{"compound": "Hf₂TeS₆", "space_group": "C2/m, monoclinic", "system": "Hf vacancy", "method": "HSE06", "transition level below conduction band (+4/0) [eV]": 1.10, "transition level above valence band (0/-4) [eV]": 1.36, "transition level below conduction band (0/-4) [eV]": 0.39}
{"compound": "Ag2MgGeO4", "space_group": "I-4", "system": "interstitial H", "method": "r²SCAN with HSE06 band edges", "transition level below conduction band (+1/0) [eV]": 0.05}
{"compound": "α-ZnP₂O₆", "system": "S substituting for O, on the 8f position with (x, y, z) = (0.12, 0.07, 0.66)", "method": "r²SCAN with HSE06 band edges", "remark": "further charges may be stable", "transition level below conduction band (+3/+2) [eV]": 7.07, "transition level above valence band (+2/+1) [eV]": 1.37, "transition level below conduction band (+2/+1) [eV]": 5.71, "transition level above valence band (+1/0) [eV]": 1.68, "transition level below conduction band (+1/0) [eV]": 5.40}
{"compound": "K₆Si₂O₇", "space_group": "P2₁/c, monoclinic", "system": "Si vacancy", "method": "HSE06", "transition level below conduction band (+2/+1) [eV]": 4.94, "transition level above valence band (+1/0) [eV]": 1.19, "transition level below conduction band (+1/0) [eV]": 4.06, "transition level above valence band (0/-1) [eV]": 3.32, "transition level below conduction band (0/-1) [eV]": 1.94}